SrMg₄Pt₂ (space group P4₂/mnm) by r2SCAN -> formation enthalpy -0.69 eV/atom